Within DFT (r2SCAN), the (001) surface of Er3TlS in Pnma is found to have a vacuum work function of 2.97 eV.

Within DFT (r2SCAN), the (103) surface of ErFe2Ge2 in I4/mmm (outermost layer Fe, subsurface Ge) is found to have a vacuum work function of 4.12 eV.

The (11-20) surface of V2Mn5Co2Al3 in P-3m1 was studied in DFT (r2SCAN), where its vacuum work function equals 4.62 eV.

The (111) surface of full-Heusler Co2MnAl (outermost layer Co, subsurface Al) was studied in DFT (r2SCAN), where its vacuum work function equals 4.10 eV.

The (113) surface of TiPt4Zn2Al in P4/mmm was studied in DFT (PBEsol), where its vacuum work function equals 4.60 eV.

Within DFT (r2SCAN), the (011) surface of HfZr2NiIr2Ga3 in Amm2 (outermost layer a half layer of Ga, subsurface Ir and Zr) is found to have a vacuum work function of 4.31 eV.

Within r2SCAN+SOC, the (010) surface of Ti2TaAl3 in Cmmm (17.8 Å film) is found to have a vacuum work function of 4.00 eV.

The (10-11) surface of Mn4Co3 in R-3 (outermost layer Mn, subsurface Co, Mn, Co and Mn) was studied in DFT (r2SCAN), where its vacuum work function equals 4.03 eV.

The (100) surface of PtPd3 in I4/mmm (5.8 Å film) was studied in DFT (PBEsol), where its vacuum work function equals 5.33 eV.

Within DFT (r2SCAN), the (20-1) surface of Sm2Cr2C3 in C2/m (outermost layer Sm, subsurface C) is found to have a vacuum work function of 2.76 eV.

The (001) surface of Ba10Cu5O17 in P-1 (outermost layer BaO, subsurface O (out of BaO) and Cu) was studied in DFT (r2SCAN), where its vacuum work function equals 3.55 eV.

Within DFT (r2SCAN), the (101) surface of ScZrCo2Al in Imm2 (outermost layer Sc, subsurface 2 Co) is found to have a vacuum work function of 2.90 eV.

The (001) surface of Mg5In6Sn in Immm (outermost layer Mg, subsurface MgIn2) was studied in DFT (r2SCAN), where its vacuum work function equals 3.97 eV.

Within DFT (r2SCAN), the (10-10) surface of YRh5 in P6/mmm (ending in YRh over Rh) is found to have a vacuum work function of 3.32 eV.

The (10-11) surface of Ti2InC MAX phase (outermost layer In, subsurface Ti and C) was studied in DFT (r2SCAN), where its vacuum work function equals 4.08 eV.

The (041) surface of YRhB4 in Pbam (outermost layer 2 B, subsurface B) was studied in DFT (r2SCAN), where its vacuum work function equals 4.03 eV.

Within DFT (r2SCAN), the (10-12) surface of CrRu3 in P63/mmc is found to have a vacuum work function of 4.26 eV.

Within DFT (PBEsol), the (100) surface of PdAu4In in C2/m (17.4 Å film) is found to have a vacuum work function of 5.02 eV.

Within hybrid DFT (HSE06), the (001) surface of YPdGa in Pnma (15.0 Å film) is found to have a vacuum work function of 3.11 eV.

Within DFT (r2SCAN), the (112) surface of LuIrPtSi2 in P4/nmm is found to have a vacuum work function of 4.45 eV.

Within DFT (r2SCAN), the (010) surface of BaPtGa2 in Cmcm (outermost layer Ba, subsurface 2 Ga) is found to have a vacuum work function of 1.70 eV.

The (101) surface of TiRhPtIn in I-4m2 (outermost layer a half layer of Rh, subsurface In) was studied in DFT (r2SCAN), where its vacuum work function equals 4.29 eV.

The (100) surface of LiSr2RuO6 in I4/m (8.2 Å film) was studied in hybrid DFT (HSE06) (remark: doubtful: the cells may differ in a second way, such as a distortion that only some of them made, so their differences needn't come from the stated change), where its vacuum work function equals 5.84 eV.

The (0001) surface of hexagonal Mn5Si3 in P6_3/mcm (outermost layer Mn3Si3, subsurface 2 Mn) was studied in DFT (r2SCAN), where its vacuum work function equals 4.32 eV.

Within HISS+SOC, a (11-20) film of SrPtAs (about 11 Å thick (on the ordered crystal's own axes), with Ba for the outermost Sr) is found to have a vacuum work function of 3.47 eV.

Within hybrid DFT (HSE06), the (110) surface of Hf2RuRh in Fm-3m (6.8 Å film) is found to have a vacuum work function of 4.26 eV.

Within DFT (r2SCAN), the (001) surface of La2Ag3Ga in Pmm2 (outermost layer Ag, subsurface Ag and La) is found to have a vacuum work function of 3.79 eV.

Within DFT (r2SCAN), the (0001) surface of Ti6Al2C in P-3m1 is found to have a vacuum work function of 4.29 eV.

The (101) surface of Pt4PdAu in P4/mmm (10.8 Å film) was studied in DFT (PBEsol), where its vacuum work function equals 5.32 eV.

The (010) surface of Rb2Au4Cd5 in Fmmm was studied in DFT (r2SCAN), where its vacuum work function equals 2.60 eV.

Within hybrid DFT (HSE06), the (100) surface of Mg5Pt3 in I4/mcm (10.2 Å film) is found to have a vacuum work function of 3.71 eV.

The (021) surface of Pd3Be in Cmcm (outermost layer Pd, subsurface Be) was studied in DFT (r2SCAN), where its vacuum work function equals 4.89 eV.